DFT results

anisotropic Eliashberg theory in r²SCAN predicts that C6Ca (P6/mmm, no. 191) has an anisotropic Migdal–Eliashberg critical temperature T_c calculated with r²SCAN of 19.1 K. In experiments on C6Ca (R-3m), the superconducting temperature is 11.5 K (highest reported value).

anisotropic Eliashberg theory in r²SCAN predicts that Li2HgPb (Fm-3m) has an anisotropic Migdal–Eliashberg critical temperature T_c calculated with r²SCAN of 3.8 K.

anisotropic Eliashberg theory in r²SCAN predicts that NaPt3O4 (Pm-3n) has an anisotropic Migdal–Eliashberg critical temperature T_c calculated with r²SCAN of 0.0 K.

anisotropic Eliashberg theory in r²SCAN predicts that InRhRuTi (P4/nmm, no. 129) has an anisotropic Migdal–Eliashberg critical temperature T_c calculated with r²SCAN of 0.0 K.

anisotropic Eliashberg theory in r²SCAN gives Th2PdC2 (I4/mmm) an anisotropic Migdal–Eliashberg critical temperature T_c calculated with r²SCAN of 0.2 K.

anisotropic Eliashberg theory in r²SCAN gives delta-yttrium(II) hydride an anisotropic Migdal–Eliashberg critical temperature T_c calculated with r²SCAN of 0.0 K.

anisotropic Eliashberg theory in r²SCAN gives Y2TcH6 (Fm-3m) an anisotropic Migdal–Eliashberg critical temperature T_c calculated with r²SCAN of 20.4 K.

anisotropic Eliashberg theory in r²SCAN gives PbPtSr (Pnma, no. 62) an anisotropic Migdal–Eliashberg critical temperature T_c calculated with r²SCAN of 0.1 K.

anisotropic Eliashberg theory in r²SCAN predicts that caesium graphite (P6/mmm, no. 191) has an anisotropic Migdal–Eliashberg critical temperature T_c calculated with r²SCAN of 0.3 K.

anisotropic Eliashberg theory in r²SCAN predicts that InLaRh (P-62m, no. 189) has an anisotropic Migdal–Eliashberg critical temperature T_c calculated with r²SCAN of 3.4 K.

anisotropic Eliashberg theory in r²SCAN gives KPb4S5 (I4/m, no. 87) an anisotropic Migdal–Eliashberg critical temperature T_c calculated with r²SCAN of 6.0 K.

anisotropic Eliashberg theory in r²SCAN predicts that Tc2RhSi2 (I4/mmm) has an anisotropic Migdal–Eliashberg critical temperature T_c calculated with r²SCAN of 8.0 K.